Computed values

crystal; symmetry; theory; remark; result
scheelite-type strontium molybdate; -; r2SCANh; -; conventional cell volume (24 atoms) 349.2 Å³
ZrHfN; Pmn21; HSE06; -; "conventional cell volume 93.81 Å³; number of formula units Z 2"
SnSi2; I41/amd; r²SCAN; -; conventional cell volume (Z = 4) 295.0 Å³
InBaP; I41md; PET-OMAD-S (machine-learned potential); -; "conventional cell volume 345.7 Å³; number of atoms in the cell 12; volume per atom 28.81 Å³"
AlLi2BS4; I-4; PET-OMAD-S (machine-learned potential); -; "conventional cell volume (16 atoms) 273.5 Å³; volume per atom 17.09 Å³"
GaIrGe; F-43m; PBEsol; -; conventional cell volume (Z = 4) 204.1 Å³
SnAgAu2; P-6m2; PET-OMat-S (machine-learned potential); -; "conventional cell volume 89.89 Å³; number of formula units Z 1"
double perovskite NbScBa2O6; -; MACE-MPA-0 (machine-learned potential); -; conventional cell volume (40 atoms) 577.4 Å³
Ru2HfGa; P4/mmm; r²SCAN; -; conventional cell volume (4 atoms) 60.76 Å³
ordered Cs0.5Li1.5S; P-3m1; r²SCAN; -; "conventional cell volume 193.9 Å³; number of atoms in the cell 6"
ZnNaAs; P4/nmm; r2SCAN+rVV10; -; "conventional cell volume 119.2 Å³; number of formula units Z 2"
Fe2NiP2O8; P21/c; PBE+U; -; "conventional cell volume (Z = 2) 306.3 Å³; volume per atom 11.78 Å³"
chalcopyrite CdSiAs2; I-42d; LDA; -; "conventional cell volume 371.5 Å³; number of atoms in the cell 16"
Be2AlGaSi2N6; P1; PBEsol; -; "conventional cell volume 110.0 Å³; number of atoms in the cell 12"
Li6UTi2N6; P-31m; r²SCAN; -; "conventional cell volume 145.2 Å³; number of formula units Z 1; volume per atom 9.680 Å³"
AlRaSiH; P63mc; r2SCANh; -; "conventional cell volume 190.5 Å³; number of formula units Z 2"
Sr2ZnWO6; P21/c; WC; -; "conventional cell volume 249.7 Å³; number of formula units Z 2"
Ni5Ti2; R-3m; PBEsol; -; "conventional cell volume (hexagonal axes) 249.7 Å³; number of formula units Z 3"
Ca2B6O11; P21/c; r²SCAN; -; conventional cell volume (76 atoms) 738.7 Å³
GaInTe2; R3m; PBE+D3(BJ); -; "conventional cell volume (hexagonal axes) 387.4 Å³; number of formula units Z 3"
L12 NiPt3; Pm-3m; HSE06; doubtful; conventional cell volume (Z = 1) 57.56 Å³
Hf2Zn3Al; P63/mmc; r²SCAN; -; "conventional cell volume 195.7 Å³; number of atoms in the cell 12"
titanium ditelluride (TiTe2); Pa-3; r2SCAN+D3(BJ); -; "conventional cell volume (12 atoms) 324.6 Å³; volume per atom 27.05 Å³"
Cu4Ni8Nb3Ta; Fmm2; r²SCAN; -; "conventional cell volume 792.5 Å³; number of formula units Z 4; volume per atom 12.38 Å³"
AlGa4In; C2/m; r²SCAN; -; "conventional cell volume 238.6 Å³; number of atoms in the cell 12"
Cd2SSe; Cm; vdW-DF-C09; -; "conventional cell volume 642.0 Å³; number of atoms in the cell 24"
Sn2NbTe2S2Se2; Cm; r2SCAN+D3(BJ); -; "conventional cell volume 490.5 Å³; number of formula units Z 2; volume per atom 27.25 Å³"
magnesium gallium selenide (MgGa2Se4); C2/m; r2SCAN+rVV10; -; "conventional cell volume 350.7 Å³; number of formula units Z 2; volume per atom 25.05 Å³"
Ru5TaSi4; P4/mmm; GAM; -; "conventional cell volume (Z = 1) 127.8 Å³; volume per atom 12.78 Å³"
Y3CeLi4Se8; R-3m; r²SCAN; -; "conventional cell volume (hexagonal axes) 1141 Å³; number of formula units Z 3"
InCdCsP2; C2/m; PBEsol; -; "conventional cell volume 597.9 Å³; number of atoms in the cell 20"
MnSe; P63/mmc; PBEsol; not the ground state; conventional cell volume (Z = 2) 69.23 Å³